First-principles data

r²SCAN+U predicts that monoclinic LaMgCrSnO₆ (Pc, monoclinic) has a Curie temperature (Tc) of 7.0 K, a mean-field ordering temperature of 11 K, a Curie–Weiss temperature of 11 K, a bandwidth of the spin-wave dispersion of 3.7 meV, a magnon stiffness constant D of 5.0 meV Å² and an A_exch of 0.05 pJ/m. r2SCAN gives rhombohedral BaFeF₆ (barium iron fluoride) (R3̄m, rhombohedral) a Curie temperature (Tc) of 120 K, a mean-field ordering temperature of 153 K, a Curie–Weiss temperature of 153 K and a bandwidth of the spin-wave dispersion of 38 meV. r²SCAN+rVV10 predicts that TlGdP2S6 (P21) has a Curie temperature (Tc) of 1.1 K, a mean-field ordering temperature of 2.7 K, a Curie–Weiss temperature of 2.7 K and a bandwidth of the spin-wave dispersion of 0.34 meV. r2SCAN predicts that rhombohedral AgNiSe₂ (silver nickel selenide) (R3̄m, rhombohedral) has a Curie temperature (Tc) of 184 K. r2SCAN gives monoclinic Ag₅F₈ (silver fluoride) (C2/m, monoclinic) a Curie temperature (Tc) of 37 K, a mean-field ordering temperature of 178 K and a Curie–Weiss temperature of 140 K. r2SCAN predicts that monoclinic LuRhF₇ (lutetium rhodium fluoride) (P2₁, monoclinic) has a Curie temperature (Tc) of 6.4 K, a mean-field ordering temperature of 11 K, a Curie–Weiss temperature of 11 K, a bandwidth of the spin-wave dispersion of 13 meV, a magnon stiffness constant D of 13 meV Å² and an A_exch of 0.04 pJ/m. r2SCAN predicts that monoclinic Ca₂ScIrO₆ (calcium scandium iridium oxide) (C2/m, monoclinic) has a Curie temperature (Tc) of 214 K, a mean-field ordering temperature of 280 K, a Curie–Weiss temperature of 280 K and a bandwidth of the spin-wave dispersion of 105 meV. r²SCAN+U gives CaV2O(PO4)2 (Pnma) a Curie temperature (Tc) of 27 K, a mean-field ordering temperature of 113 K, a Curie–Weiss temperature of 111 K, a bandwidth of the spin-wave dispersion of 49 meV, a magnon stiffness constant D of 17 meV Å² and an A_exch of 0.16 pJ/m. r²SCAN+U+rVV10 gives tetragonal K₂NaMnCl₆ (potassium sodium manganese chloride) (I4/m, tetragonal) a Curie temperature (Tc) of 20 K, a mean-field ordering temperature of 25 K, a Curie–Weiss temperature of 25 K, a bandwidth of the spin-wave dispersion of 4.6 meV, a magnon stiffness constant D of 27 meV Å² and an A_exch of 0.17 pJ/m. r2SCAN predicts that trigonal Ba₃Fe₂HfO₉ (barium iron hafnium oxide) (P3̄m1, trigonal) has a Curie temperature (Tc) of 389 K, a mean-field ordering temperature of 699 K, a Curie–Weiss temperature of 699 K and a bandwidth of the spin-wave dispersion of 193 meV. r2SCAN gives orthorhombic LiAg₂F₄ (lithium silver fluoride) (Fddd, orthorhombic) a Curie temperature (Tc) of 53 K, a mean-field ordering temperature of 152 K, a Curie–Weiss temperature of 152 K and a bandwidth of the spin-wave dispersion of 376 meV. r²SCAN+U gives rhombohedral CaEuPBr (R3m, rhombohedral) a Curie temperature (Tc) of 5.1 K, a magnon stiffness constant D of 1.2 meV Å² and an A_exch of 0.03 pJ/m.